Calculated properties

Task: estimate the DFT (r2SCAN) result for Pt3Cu2Zn4 in C2/m.
Answer: elastic constant (C44) 73.8 GPa, elastic constant (C55) 39.8 GPa, elastic constant (C66) 70.3 GPa, elastic constant (C15) 20.9 GPa, elastic constant (C25) -5.9 GPa and elastic constant (C35) -16.8 GPa

Task: estimate the DFT (r2SCAN) result for trigonal SrAl₂H₂ in P3̄m1.
Answer: sunlight absorbed by an opaque piece 58 %, daylight through a 10 nm film 32 %, width of hyperbolic range 0.00 eV and mean interband ε2 from 800 to 2500 nm 6.0

Q: What does r²SCAN+rVV10 give for LaOBr(001) (P4/nmm)/Si(110) (Fd3̄m), coincidence cell 2?
A: The work of separation is 0.204 J/m², the shortest distance across is 3.36 Å and the interface dipole is -0.336 eV.

Q: What does DFT-PBEsol give for orthorhombic SrIrZn in Imma?
A: The volume is 19 Å³ per atom.

Task: estimate the GAM result for monoclinic La₃Pt₄ZnCd₃ in Cm.
Answer: density of states within about 0.4 eV of the Fermi level 0.664 states/eV per atom

Task: estimate the DFT (r2SCAN) result for orthorhombic BaYb₂O₄ in Pnma.
Answer: elastic constant (C44) 65.3 GPa, elastic constant (C55) 65.1 GPa and elastic constant (C66) 58.8 GPa

Task: estimate the PET-OMat-S (machine-learned potential) result for trigonal PbHgSSe in P3m1.
Answer: lowest optical phonon at the zone centre (negative if imaginary) 32.37 cm⁻¹, mean lattice thermal conductivity at 300 K 0.909 W/(m K), lattice thermal conductivity across the c axis at 300 K 1.050 W/(m K), lattice thermal conductivity along the c axis at 300 K 0.627 W/(m K) and mean lattice thermal conductivity at 300 K with a single isotope of each element 0.911 W/(m K)

Task: estimate the DFT (r2SCAN) result for tetragonal Rh₄Ir₄Pt₅ in I4/m.
Answer: states at Fermi level with spin-orbit coupling 1.26 per eV per atom and cohesive energy with spin-orbit coupling 5.58 eV/atom

Task: estimate the hybrid DFT (HSE06) result for monoclinic K₂PbUS₄ in P2/m.
Answer: calculated band gap 2.5 eV

Q: What does r²SCAN+rVV10 give for monoclinic Ba₈Fe₃GaS₁₆ in Pm?
A: The density is 4.28 g/cm³, the energy above competing phases is 46 meV/atom, the cohesive energy is 4.68 eV/atom and the states at Fermi level is 0.16 per eV per atom.

Q: What does DFT (r2SCAN) give for orthorhombic SrFe₂OSe₂ in Pmmn?
A: The mean Bader charge (Sr) is 1.57 e, the mean Bader charge (Fe) is 1.00 e, the mean Bader charge (O) is -1.32 e and the mean Bader charge (Se) is -1.12 e.

Q: What does DFT (r2SCAN) give for the (101) surface of EuPd2Si2 in I4/mmm (ending in Eu over Pd)?
A: The work function is 2.0 eV.

Task: estimate the r²SCAN with HSE06 band edges result for the RhSn/3C-SiC(110) contact (remark: this method failed its lab check).
Answer: electron barrier 0.96 eV and hole barrier 1.26 eV

Task: estimate the r²SCAN+rVV10 result for ZnGa2Te4 in P-42m.
Answer: band centre from the valence band top (filled shells, Te 5s) -10.95 eV, electrons per atom (filled shells, Te 5p) 4.4 and band centre from the valence band top (filled shells, Te 5p) -2.41 eV

Task: estimate the r²SCAN+rVV10 with HSE06 band edges result for the N_Se defect in cubic CdSe in F4̄3m (remark: further charges may be stable).
Answer: transition level above valence band (0/-1) 0.12 eV and transition level below conduction band (0/-1) 1.40 eV

Q: What does r²SCAN+rVV10 give for BaSr2In2Sb4 in C2/m?
A: The elastic constant (C44) is 13.1 GPa, the elastic constant (C55) is 20.8 GPa, the elastic constant (C66) is 19.9 GPa, the elastic constant (C15) is 1.0 GPa, the elastic constant (C25) is -1.6 GPa and the elastic constant (C35) is 1.4 GPa.

Task: estimate the DFT (r2SCAN) result for monoclinic Sc₈Ni₂Ru in C2/m.
Answer: colour CIELAB (L*) 74, colour CIELAB (a*) 3, colour CIELAB (b*) 0.00 and colour CIELAB (C*) 3

Q: What does r²SCAN+rVV10 give for orthorhombic CuPtMo₂S₆ in C222₁?
A: The density is 6.14 g/cm³, the energy above competing phases is 45 meV/atom, the cohesive energy is 4.78 eV/atom and the states at Fermi level is 0.23 per eV per atom.

Task: estimate the DFT (r2SCAN) result for tetragonal Bi₂CuO₄ in I4/mmm.
Answer: shear modulus 55.7 GPa, Young's modulus 148 GPa, Poisson ratio 0.33, density 9.44 g/cm³, hydrostatic bulk modulus 145 GPa and universal anisotropy index 1.0
Experiment gives Bi2CuO4 (P4/ncc) a density of 8.56 g/cm³.

Q: What does AM05 give for rhombohedral NiAg₂Mn₂O₆ in R3?
A: The net magnetic moment is 0.2 μB per atom.

Q: What does r²SCAN+rVV10 give for triclinic C₅H₇N₅O₆ in P1̄?
A: The formation energy is -0.5 eV per atom.

Q: What does r²SCAN+rVV10 give for Cs2Gd2SeS3 in P3m1?
A: The net magnetic moment is 0.0 μB per atom.

Q: What does r²SCAN+rVV10 give for melt-quenched amorphous (Ta₂O₅)₀.₅₅(Al₂O₃)₀.₄₅ (remark: a learned potential made the glass)?
A: The electronic dielectric constant is 3.70 and the static dielectric constant is 13.5.

Q: What does r²SCAN with HSE06 band edges give for the Znᵢ defect in monoclinic ordered Mg₀.₈Zn₀.₂O in C2/m (at the defect's most favorable μ limit) (remark: further charges may be stable)?
A: The formation energy with Fermi level in mid gap is 5.59 eV.